At the r²SCAN with HSE06 band edges level, O vacancy in Mg2OSe in Pmmn (in the growth that favours it most) (remark: further charges may be stable) shows an energy of defect formation with the Fermi level at the gap centre of 0.92 eV.